Calculated properties

| Crystal | Space group | Theory | Remark | Result |
|---|---|---|---|---|
| cubic Sr₂CrVO₆ | Fm3̄m, cubic | PBE | - | unit-cell volume 461.7 Å³; number of formula units Z 4 |
| rhombohedral TlBS₂ | R3̄m, rhombohedral | r²SCAN | - | unit-cell volume (hexagonal axes) 1540 Å³; number of atoms in the cell 72; volume per atom 21.39 Å³ |
| hexagonal columbium carbide | P6₃/mmc, hexagonal | PBE | - | volume of the unit cell 45.38 Å³; number of formula units Z 2 |
| LiAg2SbS3 | Cc | r²SCAN+rVV10 | - | unit cell volume 616.6 Å³; number of formula units Z 4 |
| orthorhombic ZrMoO₄F₂ | Pmmm, orthorhombic | PET-OMAD-S (machine-learned potential) | - | conventional cell volume (Z = 1) 125.7 Å³; volume per atom 15.71 Å³ |
| orthorhombic Mg₂Pb₃S₄Se | Imm2, orthorhombic | PET-MAD-S 1.6 (machine-learned potential) | - | volume of the unit cell (Z = 2) 479.3 Å³ |
| hydroxyl topaz (Al₂SiO₄(OH)₂) | Pnma, orthorhombic | PBEsol, at 300 K with vibrations, on the crystal relaxed again in that | - | cell volume 363.0 Å³; number of formula units Z 4; volume per atom 8.250 Å³ |
| PbCl2-type europous chloride | - | MACE-MPA-0 (machine-learned potential) | - | cell volume 300.1 Å³; number of atoms in the cell 12 |
| Zr4CN3 | P4/mmm | r²SCAN | - | volume of the unit cell (8 atoms) 98.52 Å³ |
| monoclinic Mg₄Sb₂BrCl | P2/m, monoclinic | PBE | doubtful: the cells may differ in a second way, such as a distortion that only some of them made, so their differences needn't come from the stated change | unit cell volume 257.1 Å³; number of formula units Z 1; volume per atom 32.13 Å³ |
| cubic MoAl | Fd3̄m, cubic | PBEsol | - | unit cell volume (Z = 8) 235.4 Å³; volume per atom 14.71 Å³ |
| monoclinic W₂GeSi₃ | Cm, monoclinic | MACE-MPA-0 (machine-learned potential) | - | conventional cell volume 167.1 Å³; number of formula units Z 2 |